Computed values

| crystal | symmetry | theory | result |
|---|---|---|---|
| PaTlOBr$_4$ | C2/m | r2SCAN+rVV10 | χ (monolayer) 5.17 eV; layer thickness z$_{max}$ − z$_{min}$ from atomic coordinates 3.81 angstrom; centre-to-centre layer separation in the crystal 6.39 angstrom; closest interlayer contact distance 3.85 angstrom |
| Bi$_{14}$Te$_{13}$S$_8$ | R$\bar{3}$ | r2SCAN+rVV10 | χ (monolayer) 4.56 eV; layer thickness z$_{max}$ − z$_{min}$ from atomic coordinates 7.26 angstrom; monolayer strain on release from the crystal -0.3 %; centre-to-centre layer separation in the crystal 10.23 angstrom; closest interlayer contact distance 3.87 angstrom |
| ReTe2 | P-1 | r2SCAN+rVV10 | χ (monolayer) 3.77 eV; layer thickness z$_{max}$ − z$_{min}$ from atomic coordinates 4.13 angstrom; monolayer strain on release from the crystal 0.0 %; centre-to-centre layer separation in the crystal 7.00 angstrom; closest interlayer contact distance 3.93 angstrom |